Computed values

Ta$_{2}$ReNi$_{2}$ intermetallic in I4/mmm, no. 139 by DFT-PBE → density 15.21 g/cm3, cohesion energy 7.08 eV atom⁻¹, DOS at the Fermi level 0.50 per eV per atom
ScRuFe$_{2}$O$_{6}$ (scandium ruthenium iron oxide) in R3, no. 146 by DFT-PBEsol → calculated energy band gap 0.0 eV
monoclinic Al$_{2}$O$_{8}$Si$_{2}$Sr in C2/c, no. 15 by r2SCAN+rVV10 → ε(0) 7
Ni$_{3}$Pd intermetallic in P6$_{3}$/mmc, no. 194 by PET-OMat-S (machine-learned potential) → B$_{0}$ 187 GPa
CHf$_{2}$Si in Pmn2$_{1}$, no. 31, (100) slab, 6.4 Å film by DFT-PBEsol → DOS near E$_{F}$ (about ±0.2 eV) 0.391 states/eV per atom
I$_{2}$MgO$_{7}$ in C2, no. 5 by DFT (r2SCAN) → volume 14 Å³/atom
triclinic CuO$_{4}$W by DFT (r2SCAN) → calculated energy band gap 1.3 eV; vs expt.: band gap 2.25 eV
TiTcRuSb (titanium technetium ruthenium antimonide) in P4/nmm, no. 129 by PBEsol, Reuss's bound at 300 K → B$_{R}$ (300 K, PBEsol) 225.2 GPa